Simulation summary

formula	space group	theory	remark	result
Ba3 Cd1 Rh6 Zn2	No. 12	PBEsol	doubtful: it relaxed to a cell whose proportions differ from the given one's by over 8%	cell volume V (Z = 2) 565.6 Å³
Au2 Mg1 Sn2 Sr1	No. 164	r²SCAN+SOC	-	conventional cell volume 143.6 Å³; number of formula units Z 1; volume per atom 23.93 Å³
CaCu4N2	P42/mnm	r2SCAN	-	cell volume (Z = 2) 164.5 Å³; volume per atom 11.75 Å³
N5 Nb1 Ta2 V2	No. 156	r2SCAN	-	cell volume 99.55 Å³; number of formula units Z 1
Al7 Co16 Fe9	No. 225	r2SCAN	-	unit-cell volume 1453 Å³; number of formula units Z 4; volume per atom 11.35 Å³
Mo1 O8 Sn1 Te1	No. 156	PBE+D3(BJ)	-	cell volume 180.2 Å³; number of atoms in the cell 11; volume per atom 16.39 Å³
Cu1 Mo1 Ru1	No. 107	PBEsol	-	unit cell volume (Z = 2) 80.71 Å³
Ag6AsPS8	Pm	HSE06	-	conventional cell volume (16 atoms) 360.3 Å³